- BaB6 (barium hexaboride) (space group Pm-3m, No. 221): PBEsol cell volume V (Z = 1) 76.90 Å³
- CsSnBr2Cl (space group P21/c, No. 14): r²SCAN+rVV10 cell volume V (20 atoms) 726.4 Å³
- CsBrF6 (cesium hexafluorobromate) (space group R-3m, No. 166): PBEsol cell volume V (hexagonal axes, 24 atoms) 463.4 Å³, volume per atom 19.31 Å³
- CaYAu2Ge2 (space group P-3m1): r2SCAN cell volume V 130.9 Å³, number of atoms in the cell 6
- wurtzite magnesium selenide (space group P63mc, No. 186): PBEsol cell volume V 104.6 Å³, number of formula units Z 2
- Ge2Si (space group P3m1): PBEsol cell volume V (Z = 2) 131.6 Å³
- Ga2Al2N3P (space group Cm): PET-OMAD-S (machine-learned potential) cell volume V (16 atoms) 207.7 Å³
- Sc4AsS4 (space group C2/m, No. 12): r²SCAN+D3(BJ)-ATM cell volume V (18 atoms) 362.0 Å³
- MnCoSi (space group Pnma): LDA cell volume V (Z = 4) 130.2 Å³
- ordered Rb0.2Li0.8Br (space group C2, No. 5): r2SCAN cell volume V 576.0 Å³, number of atoms in the cell 20
- PtNi3Ga4 (space group Cmmm, No. 65): PBEsol cell volume V (16 atoms) 201.4 Å³, volume per atom 12.59 Å³
- Sc3AlInN5 (space group Cm, No. 8): r2SCAN cell volume V (20 atoms) 222.6 Å³
- Pt5PdGe2Si (space group Amm2, No. 38): PET-OMAD-S (machine-learned potential) cell volume V (Z = 2) 266.3 Å³, volume per atom 14.80 Å³
- RbO4Cl (space group F-43m, No. 216): PBE+D3(BJ) cell volume V (Z = 4) 454.1 Å³, volume per atom 18.92 Å³
- CaCuO(BO3) (space group Pmma, No. 51): r2SCAN cell volume V (Z = 2) 159.9 Å³, volume per atom 11.42 Å³
- Rh2Sn3Pb (space group Fmm2, No. 42): r2SCAN cell volume V 487.9 Å³, number of atoms in the cell 24
- LiCuIn2Se4 (space group I-42m): MACE-MPA-0 (machine-learned potential) cell volume V (16 atoms) 416.7 Å³
- PaIr2Ga (space group P63/mmc): r2SCAN cell volume V (Z = 2) 145.0 Å³, volume per atom 18.12 Å³
- YSc4Al2N7 (space group I4mm, No. 107): SevenNet-l3i5 (machine-learned potential) cell volume V 318.4 Å³, number of formula units Z 2
- ZrTi2Nb3Ni9 (space group P1, No. 1): MACE-MPA-0 (machine-learned potential) cell volume V 205.2 Å³, number of atoms in the cell 15
- SnCdGe2As4 (space group Cm, No. 8): PBEsol cell volume V (16 atoms) 390.5 Å³
- Rb4As2S5 (space group Cc): r²SCANh cell volume V (Z = 4) 1486 Å³, volume per atom 33.78 Å³
- NaIrSe2 (space group P63/mmc, No. 194): r²SCAN+rVV10 cell volume V (Z = 2) 164.9 Å³
- Sn2PbSiO8 (space group Cmmm, No. 65): LDA cell volume V (Z = 2) 265.0 Å³